Simulation summary

r²SCAN gives Ba2PrSbO6 (R-3) a Ba 5p electron count per atom (filled states) of 5.9, a DOS-weighted average of E − E_VBM over occupied Ba 5p states of -10.69 eV, a Pr 5d electron count per atom (filled states) of 1.4, a DOS-weighted average of E − E_VBM over occupied Pr 5d states of -2.21 eV, a Sb 5s electron count per atom (filled states) of 0.7 and a DOS-weighted average of E − E_VBM over occupied Sb 5s states of -6.91 eV.